Computed values

Q: What does DFT (r2SCAN) give for Au$_2$Sc$_5$Si$_2$ in Cmce, #64?
A: The total DOS at the Fermi energy calculated with SOC is 0.69 per eV per atom.

Task: estimate the DFT (r2SCAN) result for ScZrCoIr in F-43m.
Answer: total DOS at the Fermi energy calculated with SOC 0.33 per eV per atom and cohesive energy per atom with spin-orbit coupling (SOC) 5.90 eV atom⁻¹

Q: What does DFT (r2SCAN) give for CuFeMnTe$_4$ in P4$_1$22, #91?
A: The total DOS at the Fermi energy calculated with SOC is 0.45 per eV per atom.

Task: estimate the r2SCAN+rVV10 result for Ca2CuZn2Sb3 in P63/mmc.
Answer: total DOS at the Fermi energy calculated with SOC 0.01 per eV per atom

Task: estimate the DFT (r2SCAN) result for CPbTi$_2$ in P6$_3$/mmc, #194.
Answer: total DOS at the Fermi energy calculated with SOC 0.51 per eV per atom

Task: estimate the r2SCAN+rVV10 result for La$_5$P$_4$Te in Immm, #71.
Answer: total DOS at the Fermi energy calculated with SOC 0.23 per eV per atom

Q: What does DFT (r2SCAN) give for BaBiO$_3$ in C2/m, #12?
A: The total DOS at the Fermi energy calculated with SOC is 0.14 per eV per atom.

Task: estimate the DFT (r2SCAN) result for AgLaPt in Pmma, #51.
Answer: total DOS at the Fermi energy calculated with SOC 0.64 per eV per atom